Simulation summary

Task: estimate the DFT-r2SCAN result for VMg4O5 (space group R-3m).
Answer: unit cell volume (hexagonal axes) 281.7 Å³ and number of atoms in the cell 30

Task: estimate the PET-OMat-S (machine-learned potential) result for Al3Cu3Rh (space group R3m).
Answer: volume of the conventional unit cell (hexagonal axes) 287.3 Å³ and number of atoms in the cell 21

Q: What does DFT-r2SCAN give for RuHf6Te2 (space group P-62m)?
A: The conventional cell volume is 187.9 Å³, the number of formula units Z is 1 and the volume per atom is 20.88 Å³.

Q: What does DFT-PBEsol give for YK2Te2F (space group Cmmm)?
A: The volume of the conventional unit cell is 365.2 Å³, the number of formula units Z is 2 and the volume per atom is 30.44 Å³.

Task: estimate the PBE+D3(BJ) result for Mo4SSe7 (space group P3m1).
Answer: cell volume 232.9 Å³, number of atoms in the cell 12 and volume per atom 19.41 Å³

Q: What does DFT-PBEsol give for GaCuSTe (space group Aem2)?
A: The volume of the conventional unit cell is 722.1 Å³, the number of formula units Z is 8 and the volume per atom is 22.56 Å³.

Q: What does DFT-PBEsol give for KLiSnN2 (space group P-4m2)?
A: The unit cell volume (Z = 1) is 84.98 Å³ and the volume per atom is 17.00 Å³.

Task: estimate the r2SCAN+U result for brackebuschite (Pb2MnV2O9H).
Answer: conventional cell volume (30 atoms) 388.8 Å³